DFT results

formula; space group; theory; result
AuNi; Pm-3m; r2SCAN+rVV10; "unit cell volume 27.40 Å³; number of atoms in the cell 2"
AuCuIn4Sn4; C2; PET-OMat-S (machine-learned potential); unit cell volume (Z = 2) 501.5 Å³
BaCa3S4; P4/mmm; CAM-B3LYP+SOC; "unit cell volume 210.8 Å³; number of formula units Z 1; volume per atom 26.34 Å³"
AsLa5Ni2; P2_1/m; DFT (r2SCAN); "unit cell volume 2202 Å³; number of formula units Z 10"
Cs2O9Os2; R-3m; DFT (r2SCAN); "unit cell volume (hexagonal axes) 807.7 Å³; number of formula units Z 3; volume per atom 20.71 Å³"
NaAgS; P4/nmm; DFT (r2SCAN); "unit cell volume 117.6 Å³; number of atoms in the cell 6"
CSi9; R3m; DFT (PBEsol); "unit cell volume (hexagonal axes, 30 atoms) 542.0 Å³; volume per atom 18.07 Å³"
rock-salt YSe; Fm-3m; PET-MAD-S 1.6 (machine-learned potential); "unit cell volume 191.2 Å³; number of atoms in the cell 8; volume per atom 23.90 Å³"
Ge2HfSiN4O2; P1; MACE-MPA-0+D3(BJ) (machine-learned potential); "unit cell volume 143.7 Å³; number of formula units Z 1"
Co4SnSb12; Im-3; DFT (r2SCAN); unit cell volume (34 atoms) 763.0 Å³
Nb3V5Pd; Imm2; BEEF-vdW; "unit cell volume 276.2 Å³; number of formula units Z 2; volume per atom 15.34 Å³"
Al3C2NTi6; P6_322; PET-OMat-S (machine-learned potential); unit cell volume (Z = 2) 329.9 Å³
Sn2YZn; P4/nmm; r2SCAN+rVV10; "unit cell volume 183.1 Å³; number of atoms in the cell 8"
Co2Si2Zr; I4/mmm; DFT-LDA; "unit cell volume (10 atoms) 129.0 Å³; volume per atom 12.90 Å³"
AlAs2B3P2; Cm; PET-OMat-S+D3(BJ) (machine-learned potential); "unit cell volume 231.9 Å³; number of formula units Z 2; volume per atom 14.50 Å³"
SiTe3; Pnma; r2SCAN+rVV10; unit cell volume (Z = 4) 536.2 Å³